Simulation summary

r2SCAN with HSE06 band edges predicts that N on Se's site in Sc2SeS2 [Immm] (in the growth that favours it most) (remark: further charges may be stable) has a formation energy E_f of the defect with charge +1 for a Fermi level at the top of the valence band of 3.69 eV, a formation energy E_f of the defect with charge 0 for a Fermi level at the top of the valence band of 3.50 eV and a formation energy E_f of the defect with charge -1 for a Fermi level at the top of the valence band of 3.65 eV.
DD-RSH-CAM gives PbSbAsO6 [P312, trigonal] (on the lattice of BaSbAsO6) a theoretical E_gap of 4.84 eV.
r2SCAN+U gives Tl3CaCu2F9 [C2] an average Bader volume of Tl of 26.0 Å³, an average Bader volume of Ca of 11.2 Å³, an average Bader volume of Cu of 8.9 Å³ and an average Bader volume of F of 13.5 Å³.
DFT-r2SCAN gives Cu6Pd12Nb [R-3, rhombohedral] a magnitude of the Cu quadrupole coupling constant of 4.25 MHz and a position of the highest-frequency peak in the copper NQR spectrum of 2.26 MHz.
DFT-HSE06 gives Ba4Ca2Sn9O24 [C2/m] a theoretical smallest direct gap of 4.20 eV.
DFT-r2SCAN gives NaRa2O6Br [Fm-3m] (-0.5% biaxial strain in the (001) plane) a lowest zone-centre optic mode frequency (negative when imaginary) of 93.67 cm⁻¹.
r2SCAN+rVV10 predicts that Na2CsBSe3 [Pmmn, orthorhombic] has a shortest B–Se bond length of 1.94 Å, a shortest Na–Se bond length of 2.85 Å and a shortest Cs–Se bond length of 3.69 Å.
rSCAN predicts that Pt2YCa [P4/mmm, tetragonal] (+1.5% uniaxial strain along [001], other dimensions held) (remark: doubtful) has an average Fermi velocity of 6.888 10⁵ m/s.